First-principles data

With RPA@r2SCAN, we obtain for AuVF6 [R-3] a ΔEf of -2.01 eV/atom. Calculations on monoclinic Ag₁₅Al₈B₈Se₃₂Br [P2] with r2SCANh yield a ΔEf of -0.44 eV/atom. With r2SCAN+rVV10, we obtain for monoclinic Hf₂OS₃ [P2₁/m] a ΔEf of -2.27 eV/atom. With r2SCAN, we obtain for Al2TaNbO8 [P2] a ΔEf of -3.19 eV/atom. Calculations on hexagonal ZrTiSi [P6̄2m] with mBEEF yield a ΔEf of -0.79 eV/atom. With r2SCAN, we obtain for orthorhombic ScInSn [Cmcm] a ΔEf of -0.48 eV/atom. With r2SCAN+rVV10, we obtain for rhombohedral BiIn₃Te₆ [R3m] a ΔEf of -0.34 eV/atom. With r2SCAN, we obtain for Y2CoGe3 [Pmm2] a ΔEf of -0.65 eV/atom.